First-principles data

r²SCAN+rVV10 predicts that Fd-3m Gd$_{2}$Sn$_{2}$O$_{7}$(110) deposited on R-3c InF$_{3}$(10-14) has a work of separation per unit area of 1.85 J/m² and a minimum distance across the interface d$_{min}$ of 2.02 Å.
r²SCAN+rVV10 gives R-3m Bi(01-12) deposited on P6$_{3}$/mmc Hf(0001) a work of separation per unit area of 2.48 J/m², a minimum distance across the interface d$_{min}$ of 3.03 Å and a contact potential difference Φ(film) − Φ(substrate) of -0.52 eV.